Calculated properties

Task: estimate the rVV10 result for triclinic C22H32Te4 (P-1).
Answer: volume of the unit cell (Z = 1) 587.8 Å³

Task: estimate the PET-OMat-S (machine-learned potential) result for trigonal Ge3Si (P3m1).
Answer: unit cell volume (4 atoms) 91.49 Å³

Task: estimate the DFT (PBEsol) result for hcp Ru (P63/mmc).
Answer: unit-cell volume (2 atoms) 26.45 Å³

Q: What does DFT (PBEsol) give for rhombohedral InB3Sb2As2 (R3m)?
A: The cell volume (hexagonal axes, 24 atoms) is 453.9 Å³.

Q: What does DFT (r2SCAN) give for tetragonal TmBi2O4Cl (P4/mmm)?
A: The cell volume is 132.4 Å³ and the number of formula units Z is 1.

Q: What does r²SCAN+U give for triclinic Sr10CoFe4Mo5O30 (P1)?
A: The volume of the conventional unit cell is 624.0 Å³ and the number of atoms in the cell is 50.

Q: What does DFT (r2SCAN) give for orthorhombic Sr2Pd (Pnma)?
A: The volume of the conventional unit cell (12 atoms) is 392.4 Å³ and the volume per atom is 32.70 Å³.

Task: estimate the SOGGA result for hexagonal Ni2Cu2InSb (P-6m2).
Answer: unit cell volume 83.84 Å³, number of formula units Z 1 and volume per atom 13.97 Å³

Task: estimate the DFT (r2SCAN) result for tetragonal Sr2NiRh4Sb3 (P-4m2).
Answer: unit cell volume (Z = 1) 207.9 Å³

Q: What does r²SCAN+rVV10+SOC give for monoclinic NaLiZnPbSe4 (Pc)?
A: The volume of the unit cell is 435.8 Å³, the number of atoms in the cell is 16 and the volume per atom is 27.24 Å³.

Task: estimate the hybrid DFT (HSE06) result for MgCd2ZnS4 (P-42m).
Answer: cell volume 186.5 Å³ and number of formula units Z 1

Task: estimate the hybrid DFT (HSE06) result for tetragonal LuZrTi2P2 (I4mm).
Answer: volume of the conventional unit cell 204.2 Å³ and number of formula units Z 2